Q: What does r²SCAN give for yttrium aluminum selenide (Y$_{4}$AlSe$_{3}$) (Pm$\bar{3}$m)?
A: The average net Bader charge per Y atom is 1.62 e, the average net Bader charge per Al atom is -1.69 e and the average net Bader charge per Se atom is -1.59 e.

Q: What does r²SCAN give for intermetallic La$_{2}$PtGa$_{3}$ (Pmm2)?
A: The average net Bader charge per La atom is 1.55 e, the average net Bader charge per Pt atom is -1.49 e and the average net Bader charge per Ga atom is -0.54 e.